Within PET-OMat-S (machine-learned potential), In4NAs3 in Amm2 is found to have a conventional cell volume (16 atoms) of 413.2 Å³ and a volume per atom of 25.82 Å³.
Within PBEsol, MnPtNi2 in I-4m2 is found to have a unit cell volume (Z = 2) of 95.69 Å³.
LaZnSi in F222 was studied in MACE-MPA-0 (machine-learned potential), where its conventional cell volume equals 538.3 Å³, its number of formula units Z equals 8 and its volume per atom equals 22.43 Å³.
Within SOGGA, Hf3Ta2SbN6 in P3m1 is found to have a unit-cell volume of 140.8 Å³ and a number of formula units Z of 1.
Within LDA, Ta2NbAsP2 in Amm2 is found to have a unit cell volume of 190.6 Å³ and a number of formula units Z of 2.
Mg2Sn2P3As in C2 was studied in SOGGA, where its unit cell volume equals 403.7 Å³, its number of formula units Z equals 2 and its volume per atom equals 25.23 Å³.
Within rigid-ion Morse (force field), SnGeO4 in Cmmm is found to have a cell volume V (12 atoms) of 127.6 Å³ and a volume per atom of 10.64 Å³.
Ba2Sr2Ag4Sb3As in Cm was studied in r²SCAN, where its conventional cell volume equals 700.8 Å³ and its number of formula units Z equals 2.
SrAgSb in P-6m2 was studied in TM, where its unit cell volume equals 84.78 Å³ and its number of atoms in the cell equals 3.
Within r²SCAN, Co2TiSi in Fm-3m is found to have a volume of the unit cell (Z = 4) of 186.2 Å³.
Within PBEsol, Ca5Bi2OSe in P4/mmm is found to have a cell volume V (9 atoms) of 235.9 Å³.
CdHg3S4 in P-43m was studied in PBEsol, where its unit-cell volume equals 201.5 Å³ and its number of formula units Z equals 1.
Sr3PdCu3 in C2/m was studied in r²SCAN, where its conventional cell volume equals 720.2 Å³ and its number of formula units Z equals 4.
Within BEEF-vdW, HfZr2TiN4 in Pmmm is found to have a conventional cell volume (8 atoms) of 92.30 Å³.
Tl2CeP2S7 in P21/c was studied in r2SCAN+D3 (remark: D3 may have made this false), where its unit cell volume (48 atoms) equals 1216 Å³ and its volume per atom equals 25.34 Å³.
Within r²SCAN, half-Heusler LiZnAs in F-43m is found to have a unit cell volume of 205.9 Å³, a number of atoms in the cell of 12 and a volume per atom of 17.16 Å³.